Computed values

crystal, symmetry, method, remark, result
rhombohedral Pb3ZnS4, R-3m, r²SCAN+SOC, -, "cell volume (hexagonal axes, 24 atoms) 565.9 Å³"
orthorhombic CaMgSi2, Pnma, r2SCAN, -, unit cell volume (Z = 8) 677.4 Å³
trigonal CaGaGeH, P3m1, PBE0, -, cell volume V (Z = 1) 70.31 Å³; volume per atom 17.58 Å³
Co2Ni2As3P, Pmm2, PBEsol, -, cell volume V 105.5 Å³; number of formula units Z 1
tetragonal AgZn2AlSe4, I-42m, r²SCAN+rVV10, -, unit-cell volume 373.4 Å³; number of atoms in the cell 16
orthorhombic Ca2Ga, Pnma, r2SCAN, -, unit cell volume 349.0 Å³; number of atoms in the cell 12
orthorhombic ordered Hf0.5Ti1.5Sn, Amm2, PET-OMAD-S (machine-learned potential), -, conventional cell volume (12 atoms) 224.7 Å³
orthorhombic K2VF7, Pmmn, PBE+U, -, unit-cell volume (20 atoms) 329.8 Å³
δ-MoN, P63mc, rev-vdW-DF2, -, unit cell volume 160.3 Å³; number of formula units Z 8
tetragonal CuAl3P2Se2, P-4m2, r2SCAN, -, cell volume 168.5 Å³; number of atoms in the cell 8
tetragonal In4Sc2Ag5Pd, I4mm, MACE-MPA-0 (machine-learned potential), doubtful: it relaxed to a cell whose proportions differ from the given one's by over 8%, cell volume V (24 atoms) 484.1 Å³
orthorhombic HfTi3S8, Cmmm, SevenNet-l3i5 (machine-learned potential), -, volume of the unit cell 496.4 Å³; number of formula units Z 2
monoclinic LiPSe2, Cc, PET-MAD-S 1.6 (machine-learned potential), -, cell volume 350.6 Å³; number of atoms in the cell 16; volume per atom 21.91 Å³
Y2Ir5P2, P4/mmm, r2SCAN, -, unit-cell volume 145.1 Å³; number of formula units Z 1
NaCuBr2, R-3m, LDA, -, "unit cell volume (hexagonal axes, 12 atoms) 247.3 Å³; volume per atom 20.61 Å³"
tetragonal MgScAlTe4, I-4, SevenNet-0 (machine-learned potential), -, cell volume V 489.3 Å³; number of formula units Z 2
monoclinic CaTiCl5, C2/c, PBEsol, -, cell volume V 718.3 Å³; number of atoms in the cell 28
trigonal Mg3Pd4In2, P-3m1, HSEsol, -, unit cell volume 149.6 Å³; number of atoms in the cell 9; volume per atom 16.62 Å³
monoclinic Ra2Bi3SbO12, C2, r2SCAN, -, cell volume V (Z = 2) 639.4 Å³
orthorhombic SrCd2S3, Cmmm, PBEsol, -, unit cell volume 301.4 Å³; number of formula units Z 2
rhombohedral YScO2, R-3m, r2SCAN, -, cell volume V (hexagonal axes) 200.5 Å³; number of formula units Z 3; volume per atom 16.71 Å³
monoclinic AuCuPd, P2/m, MACE-MPA-0 (machine-learned potential), -, volume of the conventional unit cell (6 atoms) 92.19 Å³
HfGeO4, Fmmm, PBEsol, -, unit-cell volume 1239 Å³; number of formula units Z 8
tetragonal MnNi6Sn, P4/mmm, SevenNet-l3i5 (machine-learned potential), -, unit cell volume 95.92 Å³; number of atoms in the cell 8
tetragonal CuFe2O2F4, P42/mnm, r²SCAN+U+rVV10, -, cell volume 195.7 Å³; number of atoms in the cell 18
monoclinic YAgSTe, C2/m, PBEsol, -, conventional cell volume (16 atoms) 394.7 Å³; volume per atom 24.67 Å³
Pt3Cd, Pm-3m, AM05, -, unit cell volume (Z = 1) 62.74 Å³; volume per atom 15.69 Å³
orthorhombic Tl2GeO3, Pnma, r2SCAN, -, cell volume V 453.6 Å³; number of atoms in the cell 24
tetragonal ordered Ge0.5Sn0.5TaC, I-4m2, PBEsol, -, unit cell volume (12 atoms) 206.3 Å³; volume per atom 17.19 Å³
VCu3, P4/mmm, LDA, -, cell volume (4 atoms) 45.39 Å³
hexagonal Pt4Cu3, P63/mmc, r2SCAN, -, unit cell volume 194.2 Å³; number of formula units Z 2
rhombohedral Mg2Au3Zn, R-3m, PBE, -, "cell volume (hexagonal axes, 18 atoms) 334.4 Å³"